{"compound": "GdNi2As2", "space_group": "I4/mmm", "method": "r2SCAN", "ρλ figure of merit along the worst transport axis [×10⁻¹⁶ Ω m²]": 18.4}
{"compound": "LiInRh4O8", "space_group": "F-43m", "system": "neutral F interstitial, 28-atom cell, from the pure elements", "method": "r2SCAN", "formation energy E_f [eV]": -1.14}
{"compound": "Cd3PbSe4", "space_group": "I-42m, tetragonal", "method": "HSE06", "theoretical energy gap [eV]": 1.83}
{"compound": "olivine-type Ca2SiSe4", "system": "lithium incorporated on the calcium sublattice, site 4c at 0.23 0.25 0.48", "method": "r2SCAN+rVV10 with HSE06 band edges", "remark": "further charges may be stable", "acceptor ionization energy (-1/0) [eV]": 0.82, "acceptor level (-1/0) below E_c [eV]": 2.64}
{"compound": "NbO2", "space_group": "P21/c", "method": "r2SCAN shifted to the HSE06 gap", "principal refractive index at 589 nm (axis inclined 30° to c)": 2.04, "refractive index n at 34° from [100] (λ = 589 nm)": 2.41, "index of refraction along b at a wavelength of 589 nm": 3.08}
{"compound": "VBe2RbF8", "space_group": "R-3, rhombohedral", "method": "r2SCAN+U", "E_VBM − E_VBM(opposite spin) [eV]": 2.34, "energy separation between the spin-up and spin-down conduction band minima [eV]": 1.28}
{"compound": "Rb2MgCl4", "space_group": "Pnma", "method": "r2SCAN", "theoretical E_g (direct) [eV]": 5.73}
{"compound": "Cr2Cs4S5", "space_group": "P-1, triclinic", "method": "r2SCAN+rVV10", "energy above the convex hull [meV atom⁻¹]": 5, "crystal binding energy relative to isolated atoms [eV atom⁻¹]": 3.60, "density [g/cm³]": 3.79}
{"compound": "SnIn5La2", "space_group": "Pbam, orthorhombic", "method": "r2SCAN", "mean atomic volume [Å³/atom]": 27.2}
{"compound": "Au2AgCu2Pd2", "space_group": "C2/m, monoclinic", "method": "r2SCAN", "L*": 81, "CIELAB a*": 2, "b* value": 5, "C*_ab": 6}
{"compound": "Pb11SnAg2Ni6", "space_group": "Pm, monoclinic", "method": "MACE-MPA-0 (machine-learned potential)", "lowest ω_opt(Γ) (< 0 if imaginary) [cm-1]": 32.85}
{"compound": "Bi4MgO8", "space_group": "P-1", "method": "r2SCAN + spin-orbit coupling", "remark": "The undoped crystal's own electrons and holes change the coefficient by 10 μV/K or more up to 10¹⁹ per cm³ at 900 K, and the second set's often at heavier doping and lower temperature too. Those values hang on the gap, and on giving electrons and holes the same relaxation time. r2SCAN usually makes a gap too narrow. HSE06 gives these bands a gap of 1.68 eV", "intrinsic electrical conductivity in the most conductive direction divided by the relaxation time at 600 K [×10¹⁸ per Ω m s]": 0.00050, "intrinsic electrical conductivity in the most conductive direction divided by the relaxation time at 900 K [×10¹⁸ per Ω m s]": 0.028, "undoped electrical conductivity normalised by relaxation time τ (second principal axis, 600 K) [×10¹⁸ per Ω m s]": 0.00029, "undoped electrical conductivity normalised by relaxation time τ (second principal axis, 900 K) [×10¹⁸ per Ω m s]": 0.016, "smallest principal value of intrinsic σ/τ at 600 K [×10¹⁸ per Ω m s]": 0.00016, "smallest principal value of intrinsic σ/τ at 900 K [×10¹⁸ per Ω m s]": 0.0088}
{"compound": "CuLu2B4O10", "space_group": "P21/c, monoclinic", "method": "r2SCAN", "hole mass 8° off the bc-plane normal [m0]": 25, "hole effective mass along the b axis [m0]": 44}
{"compound": "MoCs2Br6", "space_group": "Fm-3m, cubic", "method": "PBEsol", "mean atomic volume [Å³/atom]": 33.1}
{"compound": "Ga2TaSbO8", "space_group": "Cmmm", "method": "r2SCAN", "per-axis rms displacement of Ga atoms from equilibrium at 298 K [Å]": 0.062, "per-axis rms displacement of Ta atoms from equilibrium at 298 K [Å]": 0.066, "per-axis rms displacement of Sb atoms from equilibrium at 298 K [Å]": 0.056, "per-axis rms displacement of O atoms from equilibrium at 298 K [Å]": 0.071}
{"compound": "Y6Sb2PTe3", "space_group": "C2/m, monoclinic", "method": "r2SCAN+rVV10", "hyperbolic bandwidth [eV]": 0.00, "avg. Im ε_inter for λ from 800 to 2500 nm": 14}